First-principles data

r²SCAN predicts that CuGeNO [Pmc21] has a volume of 13.2 Å³/atom.

r²SCAN predicts that Sc2Hf3TiN6 [C2/m] has a unscreened plasma energy of free electrons of 5.34 eV, a least unscreened plasma energy over polarisations of 4.50 eV, a lowest plasmon of 2.63 eV, a width of clear window above plasmon of 0.00 eV, a plasmonic quality −ε1/ε2 at 633 nm of 3.0 and a sunlight absorbed by an opaque piece of 27 %.

r²SCAN gives a (110)-oriented surface of Al4BaS7 [Pmn21] (S-terminated, with Ba beneath, from the bulk band edges) a surface electron affinity of 2.74 eV.

rVV10 predicts that Ne [Im-3m] (biaxial ε∥ = +3%, (001) plane) has an energy relative to the unstrained cell of -0.185 meV/atom and a mean in-plane stress, positive in tension of 0.024 GPa.

r2SCAN, from the elastic constants predicts that InYS3 [Pnma] has a longitudinal sound speed of a polycrystal of 5.19 km/s, a shear sound speed of a polycrystal of 2.81 km/s and a Debye temperature from the elastic constants of 336 K.

r²SCAN gives IrNi2Y6 [Immm] a unscreened plasma energy of free electrons of 1.73 eV, a least unscreened plasma energy over polarisations of 1.51 eV, a lowest plasmon of 12.34 eV, a sunlight absorbed by an opaque piece of 44 %, a daylight through a 10 nm film of 23 % and a width of hyperbolic range of 0.00 eV.

r²SCAN predicts that Pd3S [Cmcm] (biaxial ε∥ = -2%, (010) plane) has a volume of 15.4 Å³/atom.

r2SCAN+rVV10 gives La3RuBi [P63/mmc] an elastic constant (C11) of 64.5 GPa, an elastic constant (C12) of 31.9 GPa, an elastic constant (C13) of 26.7 GPa, an elastic constant (C33) of 105 GPa and an elastic constant (C44) of 19.7 GPa.

r²SCAN gives ZnPdZr [Cmcm] an interband ε2 (0.5 eV) of 50, an interband ε2 (0.75 eV) of 40, an interband ε2 (1 eV) of 36, an interband ε2 (1.25 eV) of 28, an interband ε2 (1.5 eV) of 23 and an interband ε2 (2 eV) of 16.

r2SCAN+rVV10 shifted to the HSE06 gap gives NbCa2Na3Se6 [C2/m] a calculated onset above band gap of 0.27 eV, an onset of direct absorption at 10 per μm of 1.74 eV, a direct absorption at 589 nm of 33 per μm and an efficiency of an ideal solar cell 0.5 μm thick by direct absorption of 25.5 %.

r2SCAN+U gives IrCuBiO6 [Pc] a sizes of spin moments (with spin-orbit coupling, Cu) of 0.73 μB and a sizes of spin moments (with spin-orbit coupling, Ir) of 0.67 μB.

r²SCAN predicts that Ca3PtAl3Sn2 [P-62m] has an energy of formation of -0.73 eV/atom.

r2SCAN+rVV10 gives Sn (100)/YOF (0001) (rhombohedral oxyfluoride structure) (remark: this method failed a lab check: a work of adhesion's change between two substrates) a work of separation of 0.31 J/m², a work of adhesion (at most twice the metal's surface energy) of 0.31 J/m² and a contact angle of 119 degrees.

r2SCAN with HSE06 band edges predicts that F_O in smithsonite (ZnCO3) [R-3c] has a zero phonon line (hole capture at charge 0) of 3.93 eV, a relaxation energy (hole capture at charge 0) of 2.62 eV, a mean phonon energy (hole capture at charge 0) of 71 meV, a lower bound on the Huang Rhys factor (hole capture at charge 0) of 37.0 and an emission peak if radiative (hole capture at charge 0) of 1.32 eV.

r²SCAN predicts that Zn3CuCa3 [C2/m] has a unscreened plasma energy of free electrons of 3.64 eV, a least unscreened plasma energy over polarisations of 2.42 eV, a lowest plasmon of 11.10 eV, a plasmonic quality −ε1/ε2 at 633 nm of 1.2, a sunlight absorbed by an opaque piece of 27 % and a daylight through a 10 nm film of 40 %.

r2SCAN+U predicts that Mn2LiP3O10 [P21/m] has an energy of formation of -2.49 eV/atom.